MnZnMgO4 [#74] by r2SCAN+U → bulk elastic modulus 169 GPa
Sr3AgZn [P21/m] by r2SCAN meta-GGA → bulk elastic modulus 22 GPa
Ra3Sb2O8 [#166] by r2SCAN meta-GGA → bulk elastic modulus 68 GPa
ZrCaP2 [#166] by r2SCAN meta-GGA → bulk elastic modulus 86 GPa